compound, space group, system, functional, result
zincblende cadmium(II) telluride, "F-43m, cubic", Ga_{Cd}-V_{Cd} complex, hybrid DFT (HSE06), "pair binding energy for p-type limit, E_F = E_v (positive means attraction) 0.23 eV; pair binding energy for E_F = E_v + E_g/2 (positive means attraction) 0.66 eV; pair binding energy for n-type limit, E_F = E_c (positive means attraction) 0.66 eV; pair binding energy for neutral defects (positive means attraction) 1.30 eV"
MgAg3Sn, "Cmcm, orthorhombic", -, DFT (r2SCAN), formation energy -0.02 eV/atom
NiCuPTe2, "Cmc21, orthorhombic", -, DFT-PBEsol, cell volume per atom 19.5 A^3/atom
La5FeAg2, Pbam, -, DFT (r2SCAN), maximum local spin magnetic moment μ_spin within a sphere 1.05 μ_B; relative energy of the lowest-lying non-altermagnetic spin structure (lowest altermagnet taken as zero) -9.9 meV per magnetic atom
Hf4Fe2In5, "P2/m, monoclinic", -, r2SCAN with spin–orbit coupling, magnetic polarization J (spin only) 0.09 T
H2CdF4, "C2/m, monoclinic", external pressure of 7.5 GPa, DFT-PBEsol, a 9.155 Å; lattice constant b 3.791 Å; unit cell dimension c 3.748 Å; crystallographic density D_x 4.913 g cm⁻³; mean nearest-neighbour distance 1.294 Å; shortest Cd–neighbor distance in the first coordination shell 2.249 Å
CsRb3Cd2Pb2, "Pm, monoclinic", -, DFT (r2SCAN), Cs 5p orbital occupancy per atom 6.0; occupied Cs 5p band centre relative to the VBM -10.12 eV; Rb 4p orbital occupancy per atom 6.0; occupied Rb 4p band centre relative to the VBM -12.76 eV; Cd 4d orbital occupancy per atom 10; occupied Cd 4d band centre relative to the VBM -8.85 eV
Zr2GeSeS4, P21/m, -, "the study of doping limits (r2SCAN+rVV10, against HSE06's band edges)", p-type doping limit above the VBM -0.37 eV; n-type dopability limit below the conduction-band minimum (CBM) -0.13 eV
Tl2AgSbBr6, "P21/c, monoclinic", -, r2SCAN+rVV10, E above hull 4 meV atom⁻¹; cohesive energy (E_coh) 2.70 eV/atom; crystallographic density D_x 5.94 g cm⁻³; spin-orbit-corrected formation energy per atom -0.707 eV/atom
La4Mg3Pd, "P4/mmm, tetragonal", -, DFT (r2SCAN), worst-axis ρ_0λ 24.8 ×10⁻¹⁶ Ω m²
Tl2SnMg2Te4, C2/m, -, PET-OMat-S (machine-learned potential), minimum optical phonon frequency ω_min at the Γ point (imaginary modes negative) 20.34 cm-1
Ta2Ga5, P4/mbm, -, DFT (r2SCAN), "CIELAB lightness L* 78; CIELAB a* (+ red, − green) 1; b* (CIELAB color) 3; CIELAB chroma 3"